## Ru2Ge in Cmcm, element: Ge
PET-OMAD, harmonic (on a structure that the potential relaxed and DFT didn't) results
ratio of the lowest phonon gap's upper edge to its lower (1 if there is no gap) by a learned potential: 1
zero-point energy by a learned potential: 30.1 meV per atom
vibrational entropy at 298 K by a learned potential: 101.4 J/(mol K)
harmonic heat capacity at 298 K by a learned potential: 70.8 J/(mol K)
mean frequency of Ge's vibrations by a learned potential: 172 cm⁻¹
root-mean-square displacement of Ge along one axis at 298 K by a learned potential: 0.075 Å

## NiH in R-3m, element: H
PET-OMat, harmonic (on a structure that the potential relaxed and DFT didn't) results
ratio of the lowest phonon gap's upper edge to its lower (1 if there is no gap) by a learned potential: 3.03
zero-point energy by a learned potential: 123.5 meV per atom
vibrational entropy at 298 K by a learned potential: 38.0 J/(mol K)
harmonic heat capacity at 298 K by a learned potential: 27.0 J/(mol K)
mean frequency of H's vibrations by a learned potential: 1173 cm⁻¹
root-mean-square displacement of H along one axis at 298 K by a learned potential: 0.154 Å

## GdPdAs in R3m
PET-OMat, harmonic, on a structure that the potential relaxed and DFT didn't results
ratio of the lowest phonon gap's upper edge to its lower (1 if there is no gap) by a learned potential: 1.1
zero-point energy by a learned potential: 21.6 meV per atom
vibrational entropy at 298 K by a learned potential: 127.8 J/(mol K)

## Sr4SnW2O12 in R-3
a learned potential, harmonic, on a structure that the potential relaxed and DFT didn't results
ratio of the lowest phonon gap's upper edge to its lower (1 if there is no gap) by a learned potential: 1.18
zero-point energy by a learned potential: 62.3 meV per atom
vibrational entropy at 298 K by a learned potential: 431 J/(mol K)

## SrCO3 in R3m
PET-MAD, harmonic (on a structure that the potential relaxed and DFT didn't) results
ratio of the lowest phonon gap's upper edge to its lower (1 if there is no gap) by a learned potential: 2.52
zero-point energy by a learned potential: 95.3 meV per atom
vibrational entropy at 298 K by a learned potential: 104.0 J/(mol K)
harmonic heat capacity at 298 K by a learned potential: 82.0 J/(mol K)
measured: SrCO3 (Pnma): standard entropy 97.07 J/(mol K) (298 K), heat capacity 81.4 J/(mol K) (298 K)

## NiCoO2 in R-3m
a learned potential, harmonic, on a structure that the potential relaxed and DFT didn't results
ratio of the lowest phonon gap's upper edge to its lower (1 if there is no gap) by a learned potential: 1
zero-point energy by a learned potential: 57.4 meV per atom
vibrational entropy at 298 K by a learned potential: 79.2 J/(mol K)

## Ba3Bi2 in P-3m1, element: Ba
PET-MAD, harmonic (on a structure that the potential relaxed and DFT didn't) results
ratio of the lowest phonon gap's upper edge to its lower (1 if there is no gap) by a learned potential: 1
zero-point energy by a learned potential: 13.1 meV per atom
vibrational entropy at 298 K by a learned potential: 268.5 J/(mol K)
harmonic heat capacity at 298 K by a learned potential: 123.5 J/(mol K)
mean frequency of Ba's vibrations by a learned potential: 74 cm⁻¹
root-mean-square displacement of Ba along one axis at 298 K by a learned potential: 0.129 Å

## wurtz-stannite Li2CdSiS4
a learned potential, harmonic, on a structure that the potential relaxed and DFT didn't results
ratio of the lowest phonon gap's upper edge to its lower (1 if there is no gap) by a learned potential: 1.03
zero-point energy by a learned potential: 51.8 meV per atom
vibrational entropy at 298 K by a learned potential: 200.0 J/(mol K)

## RaBaPb2 in Amm2
PET-MAD, harmonic (on a structure that the potential relaxed and DFT didn't) results
ratio of the lowest phonon gap's upper edge to its lower (1 if there is no gap) by a learned potential: 1.09
zero-point energy by a learned potential: 11.4 meV per atom
vibrational entropy at 298 K by a learned potential: 228.0 J/(mol K)
harmonic heat capacity at 298 K by a learned potential: 98.8 J/(mol K)

## lithium tetrafluoroborate (LiBF4) in Pna2_1
a learned potential, harmonic, on a structure that the potential relaxed and DFT didn't results
ratio of the lowest phonon gap's upper edge to its lower (1 if there is no gap) by a learned potential: 1.14
zero-point energy by a learned potential: 84.9 meV per atom
vibrational entropy at 298 K by a learned potential: 115.2 J/(mol K)

## Y2IrPtP2 in P-6m2
PET-OMAD, harmonic (on a structure that the potential relaxed and DFT didn't) results
ratio of the lowest phonon gap's upper edge to its lower (1 if there is no gap) by a learned potential: 1.53
zero-point energy by a learned potential: 32.3 meV per atom
vibrational entropy at 298 K by a learned potential: 209.4 J/(mol K)
harmonic heat capacity at 298 K by a learned potential: 138.6 J/(mol K)

## NaNi3O6 in C2/m
a learned potential, harmonic, on a structure that the potential relaxed and DFT didn't results
ratio of the lowest phonon gap's upper edge to its lower (1 if there is no gap) by a learned potential: 1.01
zero-point energy by a learned potential: 78.4 meV per atom
vibrational entropy at 298 K by a learned potential: 149 J/(mol K)

## BaNi2GeP in Pnma
PET-MAD, harmonic (on a structure that the potential relaxed and DFT didn't) results
ratio of the lowest phonon gap's upper edge to its lower (1 if there is no gap) by a learned potential: 1.03
zero-point energy by a learned potential: 33.8 meV per atom
vibrational entropy at 298 K by a learned potential: 167.0 J/(mol K)
harmonic heat capacity at 298 K by a learned potential: 115.0 J/(mol K)

## Nb4BAs3 in R3m
PET-MAD, harmonic, on a structure that the potential relaxed and DFT didn't results
ratio of the lowest phonon gap's upper edge to its lower (1 if there is no gap) by a learned potential: 1.81
zero-point energy by a learned potential: 45.1 meV per atom
vibrational entropy at 298 K by a learned potential: 206.4 J/(mol K)

## BaMg2Sb2 in P-3m1, element: Sb
a learned potential, harmonic, on a structure that the potential relaxed and DFT didn't results
ratio of the lowest phonon gap's upper edge to its lower (1 if there is no gap) by a learned potential: 1.36
zero-point energy by a learned potential: 26.4 meV per atom
vibrational entropy at 298 K by a learned potential: 191.0 J/(mol K)
mean frequency of Sb's vibrations by a learned potential: 105 cm⁻¹
root-mean-square displacement of Sb along one axis at 298 K by a learned potential: 0.096 Å

## Ni5V2O8F4 in P-1, element: Ni
a learned potential, harmonic, on a structure that the potential relaxed and DFT didn't results
ratio of the lowest phonon gap's upper edge to its lower (1 if there is no gap) by a learned potential: 1.35
zero-point energy by a learned potential: 68.2 meV per atom
vibrational entropy at 298 K by a learned potential: 346 J/(mol K)
mean frequency of Ni's vibrations by a learned potential: 227 cm⁻¹
root-mean-square displacement of Ni along one axis at 298 K by a learned potential: 0.073 Å

## RbK2Cd3Sb3 in P-62m, element: K
a learned potential, harmonic, on a structure that the potential relaxed and DFT didn't results
ratio of the lowest phonon gap's upper edge to its lower (1 if there is no gap) by a learned potential: 1
zero-point energy by a learned potential: 17.4 meV per atom
vibrational entropy at 298 K by a learned potential: 437.4 J/(mol K)
mean frequency of K's vibrations by a learned potential: 88 cm⁻¹
root-mean-square displacement of K along one axis at 298 K by a learned potential: 0.172 Å

## LiZr2RhIn2 in P4/mmm
a learned potential, harmonic, on a structure that the potential relaxed and DFT didn't results
ratio of the lowest phonon gap's upper edge to its lower (1 if there is no gap) by a learned potential: 1.64
zero-point energy by a learned potential: 29.3 meV per atom
vibrational entropy at 298 K by a learned potential: 220.8 J/(mol K)

## ScOsSn in P-62m, element: Sn
a learned potential, harmonic, on a structure that the potential relaxed and DFT didn't results
ratio of the lowest phonon gap's upper edge to its lower (1 if there is no gap) by a learned potential: 1
zero-point energy by a learned potential: 29.2 meV per atom
vibrational entropy at 298 K by a learned potential: 103.5 J/(mol K)
mean frequency of Sn's vibrations by a learned potential: 150 cm⁻¹
root-mean-square displacement of Sn along one axis at 298 K by a learned potential: 0.068 Å

## Rb2CdIn4As in P4mm
PET-MAD, harmonic (on a structure that the potential relaxed and DFT didn't) results
ratio of the lowest phonon gap's upper edge to its lower (1 if there is no gap) by a learned potential: 1.1
zero-point energy by a learned potential: 16.1 meV per atom
vibrational entropy at 298 K by a learned potential: 395.2 J/(mol K)
harmonic heat capacity at 298 K by a learned potential: 196.0 J/(mol K)

## Cs2CN4 in Pnma
a learned potential, harmonic, on a structure that the potential relaxed and DFT didn't results
ratio of the lowest phonon gap's upper edge to its lower (1 if there is no gap) by a learned potential: 3.39
zero-point energy by a learned potential: 74.3 meV per atom
vibrational entropy at 298 K by a learned potential: 258.3 J/(mol K)

## Lu3Si5H in P-62m, element: Si
a learned potential, harmonic, on a structure that the potential relaxed and DFT didn't results
ratio of the lowest phonon gap's upper edge to its lower (1 if there is no gap) by a learned potential: 1.3
zero-point energy by a learned potential: 53.9 meV per atom
vibrational entropy at 298 K by a learned potential: 239.4 J/(mol K)
mean frequency of Si's vibrations by a learned potential: 288 cm⁻¹
root-mean-square displacement of Si along one axis at 298 K by a learned potential: 0.082 Å

## LaHf4Zn8 in P6/mmm, element: La
a learned potential, harmonic, on a structure that the potential relaxed and DFT didn't results
ratio of the lowest phonon gap's upper edge to its lower (1 if there is no gap) by a learned potential: 1
zero-point energy by a learned potential: 22.9 meV per atom
vibrational entropy at 298 K by a learned potential: 520 J/(mol K)
mean frequency of La's vibrations by a learned potential: 108 cm⁻¹
root-mean-square displacement of La along one axis at 298 K by a learned potential: 0.090 Å

## Cs2SnH2Cl4 in C2/m, element: Sn
PET-MAD, harmonic (on a structure that the potential relaxed and DFT didn't) results
ratio of the lowest phonon gap's upper edge to its lower (1 if there is no gap) by a learned potential: 1.12
zero-point energy by a learned potential: 59.0 meV per atom
vibrational entropy at 298 K by a learned potential: 342.9 J/(mol K)
harmonic heat capacity at 298 K by a learned potential: 186.3 J/(mol K)
mean frequency of Sn's vibrations by a learned potential: 110 cm⁻¹
root-mean-square displacement of Sn along one axis at 298 K by a learned potential: 0.182 Å

## KCdSb in P4/nmm, element: K
a learned potential, harmonic, on a structure that the potential relaxed and DFT didn't results
ratio of the lowest phonon gap's upper edge to its lower (1 if there is no gap) by a learned potential: 1
zero-point energy by a learned potential: 18.5 meV per atom
vibrational entropy at 298 K by a learned potential: 135.9 J/(mol K)
mean frequency of K's vibrations by a learned potential: 111 cm⁻¹
root-mean-square displacement of K along one axis at 298 K by a learned potential: 0.143 Å

## sodium tetrafluoroaluminate (NaAlF4) in I4_1/a
a learned potential, harmonic, on a structure that the potential relaxed and DFT didn't results
ratio of the lowest phonon gap's upper edge to its lower (1 if there is no gap) by a learned potential: 1.19
zero-point energy by a learned potential: 62.5 meV per atom
vibrational entropy at 298 K by a learned potential: 121.2 J/(mol K)

## LaIrZnH2 in P6_3/mmc, element: H
PET-MAD, harmonic (on a structure that the potential relaxed and DFT didn't) results
ratio of the lowest phonon gap's upper edge to its lower (1 if there is no gap) by a learned potential: 1.28
zero-point energy by a learned potential: 89.9 meV per atom
vibrational entropy at 298 K by a learned potential: 140.0 J/(mol K)
harmonic heat capacity at 298 K by a learned potential: 87.5 J/(mol K)
mean frequency of H's vibrations by a learned potential: 1044 cm⁻¹
root-mean-square displacement of H along one axis at 298 K by a learned potential: 0.175 Å

## NbSeBr in R3m
a learned potential, harmonic, on a structure that the potential relaxed and DFT didn't results
ratio of the lowest phonon gap's upper edge to its lower (1 if there is no gap) by a learned potential: 1.22
zero-point energy by a learned potential: 35.2 meV per atom
vibrational entropy at 298 K by a learned potential: 91.2 J/(mol K)

## NiGaSi in F-43m
a learned potential, harmonic, on a structure that the potential relaxed and DFT didn't results
ratio of the lowest phonon gap's upper edge to its lower (1 if there is no gap) by a learned potential: 1.12
zero-point energy by a learned potential: 40.2 meV per atom
vibrational entropy at 298 K by a learned potential: 81.6 J/(mol K)

## TiNb2Ge2 in P4/mbm, element: Ge
a learned potential, harmonic, on a structure that the potential relaxed and DFT didn't results
ratio of the lowest phonon gap's upper edge to its lower (1 if there is no gap) by a learned potential: 1
zero-point energy by a learned potential: 39.0 meV per atom
vibrational entropy at 298 K by a learned potential: 136.0 J/(mol K)
mean frequency of Ge's vibrations by a learned potential: 217 cm⁻¹
root-mean-square displacement of Ge along one axis at 298 K by a learned potential: 0.059 Å

## Cs3GeI3Br2 in Amm2
a learned potential, harmonic, on a structure that the potential relaxed and DFT didn't results
ratio of the lowest phonon gap's upper edge to its lower (1 if there is no gap) by a learned potential: 1
zero-point energy by a learned potential: 12.5 meV per atom
vibrational entropy at 298 K by a learned potential: 513.9 J/(mol K)

## Pb5Bi3Te10 in P-3m1
a learned potential, harmonic, on a structure that the potential relaxed and DFT didn't results
ratio of the lowest phonon gap's upper edge to its lower (1 if there is no gap) by a learned potential: 1
zero-point energy by a learned potential: 13.7 meV per atom
vibrational entropy at 298 K by a learned potential: 959 J/(mol K)